Calculated properties

* AlGe2 [Pmma]: DFT (r2SCAN) magnetic moment 0.00 μB per formula unit
* ZrNb3N4 [Pm-3m]: DFT (r2SCAN) magnetic moment 0.00 μB per formula unit